Calculated properties

| Crystal | Symmetry | System | Functional | Remark | Result |
|---|---|---|---|---|---|
| La-Ni-Ir compound La8NiIr5 | I-4 | - | r2SCAN | - | electrons per atom (filled shells, Ir 5d) 8.1; band centre from the Fermi level (filled shells, Ir 5d) -2.32 eV |
| indium gallium aluminum arsenide In2GaAlAs4 | I-4 | - | PET-OMat-S+D3(BJ) (machine-learned potential) | - | volume 25.5 Å³ per atom |
| barium copper phosphide BaCu2P4 | I4/mmm | - | MACE-MPA-0 (machine-learned potential) | - | volume 20.0 Å³ per atom |
| Zn2Mn4CN | P-3m1 | - | r2SCAN | - | plasma frequency 2.75 eV; rms Fermi velocity 2.45 ×10⁵ m/s; resistivity times mean free path 17.7 ×10⁻¹⁶ Ω m²; lowest plasma frequency 1.57 eV; highest plasma frequency 3.19 eV; resistivity times mean free path along best axis 13.7 ×10⁻¹⁶ Ω m² |
| sodium actinium selenide NaAc3Se4 | Pm-3m | - | r2SCAN+rVV10 | - | shear modulus 30 GPa; Young's modulus 78 GPa |
| Ba-Zn-Bi compound Ba2Zn2Bi3 | Cmcm | - | r2SCAN+rVV10 | - | elastic constant (C44) 18.1 GPa; elastic constant (C55) 27.0 GPa; elastic constant (C66) 8.4 GPa |
| Mn-Cu compound MnCu2 | C2/m | - | r2SCAN | - | shear modulus 51 GPa; Young's modulus 135 GPa |
| inverse perovskite InLu3N | - | - | r2SCAN | - | shear modulus 79.6 GPa; Young's modulus 190 GPa; Poisson ratio 0.19; density 10.8 g/cm³; hydrostatic bulk modulus 104 GPa; universal anisotropy index 0.00 |
| strontium calcium antimonide Sr3Ca2Sb3 | P63/mcm | - | r2SCAN+rVV10 | - | states at the Fermi level 0.016 per eV per atom |
| ScTi2Pt3 | P2/m | - | r2SCAN | - | nearest neighbours (Ti–Pt) 2.67 Å; nearest neighbours (Sc–Pt) 2.74 Å |
| amorphous SiBaZrON (21.8 at.% Si, 9.3 at.% Ba, 9.3 at.% Zr, 35.8 at.% O and 23.8 at.% N) | - | - | r2SCAN+rVV10 | a learned potential made the glass | density 4.164 g/cm³; Young's modulus 99.102 GPa; mean coordination of the cations 5.283; mean bond length 2.206 Å; formation energy -2.423 eV/atom |
| ordered Sr0.75Ca0.25Br2 | R-3m | - | r2SCAN+rVV10 shifted to the HSE06 gap | - | onset of direct absorption at 1 per μm 5.74 eV; calculated onset above band gap 0.27 eV; onset of direct absorption at 10 per μm 6.28 eV; direct absorption at 589 nm 0.00 per μm; efficiency of an ideal solar cell 0.5 μm thick by direct absorption 0.0 % |
| Zr-Ni-Pd compound Zr4Ni3Pd | Pmm2 | - | r2SCAN | - | electrons per atom (filled shells, Zr 4d) 3.1; band centre from the Fermi level (filled shells, Zr 4d) -2.25 eV; electrons per atom (filled shells, Ni 3d) 8.8; band centre from the Fermi level (filled shells, Ni 3d) -2.35 eV; electrons per atom (filled shells, Pd 4d) 9.1; band centre from the Fermi level (filled shells, Pd 4d) -4.33 eV |
| lead bismuth magnesium oxide PbBi2MgO6 | R3 | - | HSE06 | - | calculated least direct gap 3.69 eV; calculated band gap with spin-orbit coupling 3.32 eV; calculated least direct gap with spin-orbit coupling 3.62 eV |
| strontium iron nitride SrFeN2 | P21/c | - | HSE06 | - | density of states within about 0.4 eV of the Fermi level 0.233 states/eV per atom |
| strontium phosphide SrP3 | C2/m | - | r2SCAN | - | net moment 0.00 μB per atom |
| RbGdTeS | R3m | - | r2SCAN+rVV10 shifted to the HSE06 gap | - | refractive index at 589 nm (across c) 2.75; refractive index at 589 nm (along c) 2.46 |
| chromium zirconium oxide CrZr15O32 | P1 | - | r2SCAN0 | - | density 6.10 g/cm³; energy above competing phases 50 meV/atom |
| palladium bismuth selenide Pd4BiSe | Imma | - | r2SCAN | - | states at Fermi level with spin-orbit coupling 0.39 per eV per atom |
| Sc-Co-Rh compound Sc2CoRh | P4/mmm | - | r2SCAN | - | shear modulus 66.5 GPa; Young's modulus 169 GPa; Poisson ratio 0.27; density 6.52 g/cm³; hydrostatic bulk modulus 123 GPa; universal anisotropy index 0.05 |
| Y-Ir-Pt-Sn compound Y3IrPt2Sn3 | P-62m | - | PBEsol with spin–orbit coupling | - | highest phonon energy 25 meV |
| Ag-Ga-Al compound Ag3Ga2Al2 | C2/m | - | r2SCAN | - | resistivity times mean free path along worst axis 19.5 ×10⁻¹⁶ Ω m² |
| ZnTiB2O6 | P21/c | T = 300 K | r2SCAN | - | frequency below which heat is carried (50%) 81 cm-1; frequency below which heat is carried (90%) 322 cm-1 |
| Co-Pt-Cu compound Co2Pt2Cu3 | C2/m | (100) facet, thickness t = 10.2 Å | EAM (force field) | - | surface energy 2.99 J/m² |
| Mn-Fe compound Mn3Fe | Immm | double counting: fixed, bands: r2scan, kelvin: 600 | r2SCAN+DMFT at 600 K with a fixed double counting, paramagnetic, with an assumed rate for phonons | - | resistivity at 600 K by DMFT 69 μΩ cm; paramagnet's Seebeck coefficient at 600 K by DMFT -1 μV/K |
| Sn2TiZrZn2O10 | Cm | - | PBEsol | - | longitudinal speed of sound in a polycrystal 6.449 km/s; transverse speed of sound in a polycrystal 3.107 km/s; elastic Debye temperature 444.2 K |
| Ca-Zn compound CaZn2 | Imma | - | r2SCAN | - | highest mode slope 6.5 cm-1/GPa; highest mode Gruneisen parameter 1.63; least Gruneisen parameter of modes from 50 cm-1 0.8; bulk modulus 50 GPa |
| Ca6N3IBr2 | P-3m1 | - | HSE06 | - | calculated least direct gap 3.55 eV |
| SrEuI4 | P2/m | - | r2SCAN+rVV10 | - | net moment 1.17 μB per atom |
| CdMgSi2P4 | I-4 | -1.2% (001) biaxial strain | PET-MAD-S 1.6 (machine-learned potential) | - | energy relative to the unstrained cell 1.781 meV/atom; mean in-plane stress, positive in tension -1.164 GPa |
| wurtzite ZnO | - | oxygen-site phosphorus, under the most favorable growth conditions for the defect | r2SCAN with HSE06 band edges | - | formation energy with Fermi level at valence band top (charge 0) 2.72 eV; formation energy with Fermi level at valence band top (charge -1) 4.58 eV |
| Pd-Ni-In compound Pd2NiIn | P4/mmm | - | r2SCAN | - | longitudinal speed of sound in a polycrystal 4.713 km/s; transverse speed of sound in a polycrystal 2.318 km/s; elastic Debye temperature 314.2 K |